Simulation summary

Bi<sub>6</sub>Ti<sub>3</sub>TeO<sub>18</sub> (#1), Ti antisite on the Te site by r2SCAN with HSE06 band edges (remark: further charges may be stable) -> luminescence band width at room temperature for capture of an electron by the defect with charge +1 0.55 eV
Sr<sub>2</sub>ScSbO<sub>6</sub> (#14), Sc antisite on the Sb site by r2SCAN with HSE06 band edges (remark: further charges may be stable) -> luminescence band width at room temperature for capture of an electron by the defect with charge -1 0.63 eV